DFT results

In0.6875Ga0.3125P/In0.0625Al0.9375As0.875Sb0.125 on GaAs0.8125P0.1875(001) by HSE06 with spin–orbit coupling → electron barrier from the first layer into the second 0.059 eV, hole barrier from the first layer into the second -0.230 eV, calculated first layer's gap 1.687 eV, calculated second layer's gap 1.515 eV
MgLa6Ge2S14 (P3, No. 143) by r2SCAN → isochoric specific heat at 298 K 0.362 J/(g K)
HfSb2 (Pnnm, No. 58) by r2SCAN → formation energy -0.5 eV/atom
ordered YZn2Ga0.5Al1.5 (P-4m2, No. 115), neutral Y interstitial, 30-atom supercell, referenced to the pure elements by optB88-vdW (remark: doubtful: it includes the strain energy of another functional's geometry) → formation energy 3.9 eV